First-principles data

[r²SCAN with the coupling to phonons] tetragonal Pt₂HfCa (P4/mmm): Sommerfeld coefficient γ in r2SCAN = 6.61 mJ/(mol K²)
[r²SCAN with the coupling to phonons] monoclinic Zr₄HfO (C2/c): Sommerfeld coefficient γ in r2SCAN = 10.44 mJ/(mol K²)
[r²SCAN with the coupling to phonons] monoclinic Sn₂HgCu₅Te₄Se₄ (P2): Sommerfeld coefficient γ in r2SCAN = 15.67 mJ/(mol K²)
[r²SCAN with the coupling to phonons] monoclinic Ni₅Ba₂Si₄ (C2/m): Sommerfeld coefficient γ in r2SCAN = 17.70 mJ/(mol K²)
[r²SCAN with the coupling to phonons] orthorhombic Cu₂Ge (Pnma): Sommerfeld coefficient γ in r2SCAN = 3.28 mJ/(mol K²)